Calculated properties

r2SCAN+D3 gives a (0001)-oriented surface of trigonal Pt2 Rh1 [P3̄m1] a surface formation energy of 1.98 J/m^2.
DFT-r2SCAN gives Al2CO [R-3m] a r.m.s. amplitude of thermal vibration of Al along the c-axis at T = 298 K of 0.061 angstrom, an rms displacement of Al perpendicular to c at 298 K of 0.060 angstrom, a r.m.s. amplitude of thermal vibration of C along the c-axis at T = 298 K of 0.067 angstrom, an rms displacement of C perpendicular to c at 298 K of 0.056 angstrom, a r.m.s. amplitude of thermal vibration of O along the c-axis at T = 298 K of 0.057 angstrom and an rms displacement of O perpendicular to c at 298 K of 0.070 angstrom.
r2SCAN with HSE06 band edges gives hydrogen in an interstitial position (Hᵢ) in triclinic Cu1 O8 W2 Y1 [P1̄] a ZPL (h⁺ capture at q = 0) of 1.54 eV, a reorganisation energy λ for hole capture by a centre of charge 0 of 0.67 eV, an average vibrational quantum for hole capture by a center of charge 0 of 67 meV, a lower-bound Huang-Rhys factor for capture of a hole by the defect with charge 0 of 10.0, a classical barrier for nonradiative hole capture in charge state 0 of 0.28 eV and an emission peak energy for radiative hole capture in charge state 0 of 0.87 eV.
DFT-HSE06 predicts that δ-strontium metasilicate has a maximum directional lattice thermal conductivity κ_lat at T = 300 K with the HSE06 hybrid functional of 2.82 W/(m·K).
DFT-r2SCAN gives B2 PdCu [Pm-3m] a Pd 4d projected DOS at the Fermi level (states/eV per Pd atom) of 0.50 and a Cu 3d projected DOS at the Fermi level (states/eV per Cu atom) of 0.44.
DFT-r2SCAN gives triclinic F12 Hf1 Na6 [P1̄] a main component V_zz of the EFG tensor at Hf of 17.6 ×10²¹ V/m², an EFG asymmetry (Hf) of 0.57, an abs(C_Q) for Hf of 1434 MHz and a highest-frequency Hf NQR line of 297 MHz.
DFT-r2SCAN predicts that monoclinic Al3 In1 P2 Sb2 [Cm] has a wavenumber of the lowest-lying optical phonon at the Brillouin zone centre (negative if imaginary) of 49.18 cm⁻¹.
DFT-r2SCAN gives tetragonal La4 Mg1 [I4/mmm] an interband contribution to ε_2 at 3 eV of 9.0 and an interband contribution to ε_2 at 5 eV of 3.1.
DFT-r2SCAN gives Na2PtTeO6 [P-31c] a minimum tellurium–oxygen bond distance d_min of 1.96 angstrom, a minimum platinum–oxygen bond distance d_min of 2.01 angstrom and a minimum sodium–oxygen bond distance d_min of 2.27 angstrom.
DFT-r2SCAN gives monoclinic Hf2 Ir1 Pd1 [C2/m] a rigidity modulus of 40.6 GPa, an elastic modulus of 113 GPa, a Poisson's ratio of 0.39, a density of 14.9 g/cm3, a bulk modulus (K) of 155 GPa and a universal anisotropy factor A_U of 3.0.
SevenNet-l3i5 (machine-learned potential) predicts that VGaF6 [R-3] (+2.25% biaxial strain in the (0001) plane, other dimensions held) has a strain energy of 2.362 meV/atom and a mean biaxial stress (tension positive) of 1.251 GPa.
r2SCAN+D3(BJ) gives rhombohedral S1 Se1 W1 [R3m] (+1.5% isotropic strain within the (0001) plane) a unit cell dimension a of 3.283 angstrom, a c of 18.87 angstrom, a density of 8.338 g/cm3, an average nearest-neighbour interatomic distance of 2.460 angstrom, a shortest W nearest-neighbour distance of 2.423 angstrom and a distance from W to its farthest first-shell neighbor of 2.535 angstrom.
DFT-PBEsol gives monoclinic As2 Ba1 Ge1 O8 [C2/m] (-0.8% isotropic strain within the (001) plane) a strong-absorption onset (α = 10 μm⁻¹) of 4.494 eV, a spectral reflectance at 589 nm of 10.79 %, a RI at 589 nm of 1.978, an extinction coefficient k at 589 nm of 0.000, a RI at 193 nm of 2.075 and an extinction coefficient k at 193 nm of 0.638.
SCAN+rVV10 gives monoclinic N2 Sc4 Se3 [C2/m] (remark: doubtful) a hole eff. mass (directional harmonic avg.) of 0.691 m_0.
DFT-r2SCAN gives trigonal In2 Pd3 Zr1 [P3̄m1] an absorption cross section per particle volume (C_abs/V) for a small sphere immersed in water, 400 to 700 nm of 17 μm²/μm³ and an absorption cross section per particle volume (C_abs/V) for a small sphere immersed in water, 700 to 1350 nm of 7.3 μm²/μm³.
DFT-r2SCAN predicts that tetragonal ordered AlAs₀.₅P₀.₅ [I4̄2d] (at T = 300 K) has an a-axis κ_ph within one 100 nm crystallite of 14 W/(m·K), a single-grain lattice thermal conductivity κ_l (b axis, 100 nm grain) of 14 W/(m·K) and a lattice thermal conductivity κ_L of an individual 100 nm crystallite along the c axis of 13 W/(m·K).
DFT (LDA) predicts that tetragonal Fe1 Ga2 Mn2 Ni2 Ru1 [P4̄m2] has an electronic DOS in a window of about ±0.4 eV centered on the Fermi energy of 0.781 states/eV per atom, a DOS spin polarization near E_F of 37.30 %, a largest local magnetic moment (spin contribution) of 2.757 Bohr magnetons, an E_MCA (positive: easy axis, negative: easy plane) of 0.002 meV/atom, a magnetocrystalline anisotropy constant K (K > 0 for an easy axis) of 0.034 MJ/m³ and a μ_orb of the most magnetic element of 0.029 Bohr magnetons.
DFT-r2SCAN gives orthorhombic BaCm₂O₄ [Pnma] an average volume per atom of 16.8 Å³ per atom.
r2SCAN+rVV10 predicts that a (201̄)-oriented surface of monoclinic Sb2 Te5 [C2/m] (top layer Te, then Te and Sb, from the bulk band edges) has a conduction band minimum below the vacuum level of 4.41 eV.
DFT-HSE06 gives monoclinic C₁₆H₈F₄N₂ [C2/c] a theoretical min. direct gap of 4.13 eV and a theoretical E_gap with SO coupling of 4.13 eV.
r2SCAN+rVV10 predicts that tetragonal La4 Sb2 Te1 [I4̄2d] has a mean La Bader volume of 25.8 Å3, a mean Sb Bader volume of 40.9 Å3 and a mean Te Bader volume of 39.5 Å3.
DFT-r2SCAN gives hexagonal B4 Nb1 Y1 [P6/mmm] a Drude plasma energy ħΩ_p of 4.53 eV, a root mean square (RMS) electron velocity on the Fermi surface of 7.29 ×10⁵ m/s, a resistivity–mean free path product (ρλ) of 18.2 ×10⁻¹⁶ Ω m², a ħω_p,min of 3.49 eV, a maximum plasma frequency of 4.97 eV and a resistivity–mean free path product along the best axis of 15.1 ×10⁻¹⁶ Ω m².
DFT-r2SCAN gives a (101)-oriented surface of tetragonal Co1 Ni1 Si2 Y1 [I4̄m2] (top layer Y, then Co) a work function Φ of 2.47 eV.
DFT-PBEsol predicts that MgZn5O6 [P-3m1] (at 6 GPa) has a wavenumber of the lowest-lying optical phonon at the Brillouin zone centre (negative if imaginary) of 71.29 cm⁻¹, a mean clamped-ion dielectric constant of 4.873, a static refractive index n(0) averaged over directions of 2.208 and a linear birefringence (e-ray index minus o-ray index) of -0.024.